Computed values

tetragonal intermetallic Li2In5 (P4/mbm) | r2SCAN meta-GGA | plasma frequency 6.72 eV | rms Fermi velocity 10.2 ×10⁵ m/s | resistivity times mean free path 11.9 ×10⁻¹⁶ Ω m² | lowest plasma frequency 6.49 eV | highest plasma frequency 7.17 eV | resistivity times mean free path along best axis 10.4 ×10⁻¹⁶ Ω m²
tetragonal intermetallic Sc4Ag3 (I4/mmm) | r2SCAN meta-GGA | plasma frequency 3.53 eV | rms Fermi velocity 4.23 ×10⁵ m/s | resistivity times mean free path 18.1 ×10⁻¹⁶ Ω m² | lowest plasma frequency 2.17 eV | highest plasma frequency 4.04 eV | resistivity times mean free path along best axis 13.8 ×10⁻¹⁶ Ω m²
tetragonal intermetallic Ca5MgZn (P4/mmm) | r2SCAN meta-GGA | plasma frequency 2.79 eV | rms Fermi velocity 4.04 ×10⁵ m/s | resistivity times mean free path 28.2 ×10⁻¹⁶ Ω m² | lowest plasma frequency 2.14 eV | highest plasma frequency 3.06 eV | resistivity times mean free path along best axis 24.8 ×10⁻¹⁶ Ω m²
tetragonal intermetallic ScPd2In4 (P4/mmm) | r2SCAN meta-GGA | plasma frequency 4.48 eV | rms Fermi velocity 6.50 ×10⁵ m/s | resistivity times mean free path 17.1 ×10⁻¹⁶ Ω m² | lowest plasma frequency 3.98 eV | highest plasma frequency 4.71 eV | resistivity times mean free path along best axis 15.6 ×10⁻¹⁶ Ω m²